## Y2GeS (R-3m)
r²SCAN results
conventional cell volume (hexagonal axes): 283.4 Å³
number of atoms in the cell: 12

## Ba3SrNb2O9 (P-3m1)
r²SCAN+D3(BJ) results
conventional cell volume (Z = 1): 232.1 Å³
volume per atom: 15.47 Å³

## Ti3TaNb4Ru8 (P4mm)
PBE results
conventional cell volume: 247.1 Å³
number of formula units Z: 1

## HSbS2 (C2/m)
rVV10 results
conventional cell volume (Z = 4): 346.3 Å³